Simulation summary

1. YAsSe4 (P-1): r2SCAN+rVV10 electron mass within layers 0.52 m_e, electron density of states mass 1.3 m_e, effective density of conduction states at 300 K 3.7e+19 per cm³, distance to the next conduction band 0.59 eV, hole mass 1.5 m_e, hole mass within layers 1.1 m_e
2. triclinic C11H10Cu2I2N2S (P-1, no. 2): r2SCAN+rVV10 electron mass within layers 1.6 m_e, electron density of states mass 5.4 m_e, effective density of conduction states at 300 K 3.1e+20 per cm³, distance to the next conduction band 0.14 eV, hole mass 12 m_e, hole mass within layers 11 m_e
3. monoclinic SrSb2F12 (C2, no. 5): r2SCAN+rVV10 electron mass within layers 0.86 m_e, electron density of states mass 0.82 m_e, effective density of conduction states at 300 K 1.8e+19 per cm³, distance to the next conduction band 0.75 eV, hole mass 21 m_e, hole mass within layers 15 m_e
4. monoclinic NaHgAlCl4 (P21/m, no. 11): r2SCAN+rVV10 electron mass within layers 0.67 m_e, electron density of states mass 0.64 m_e, effective density of conduction states at 300 K 1.3e+19 per cm³, distance to the next conduction band 0.62 eV, hole mass 3.6 m_e, hole mass within layers 2.5 m_e